Formula & Space group & Case & Method & Result \\
\hline
MgHfPd2Ga2 & P-3m1 & - & r2SCAN & electric field gradient V$_{zz}$ at Ga 13.6 ×10²¹ V/m²; quadrupole asymmetry parameter for gallium 0.00; magnitude of the Ga quadrupole coupling constant 56.4 MHz; position of the highest-frequency peak in the gallium NQR spectrum 28.2 MHz \\
Ru4Pd4Ni & I4/mmm & +2% uniaxial strain along [001] & LDA & density of states N(E) averaged over approximately E$_F$ ± 0.2 eV 1.493 states/eV per atom \\